crystal	space group	system	theory	lowest zone-center optical phonon frequency (negative if imaginary) [cm⁻¹]
AsBaCa2P	P4mm	lattice parameters set to BaCa2PSb values	PBEsol	21.44
SrPdBr6	R-3m	-	rev-vdW-DF2	-49.75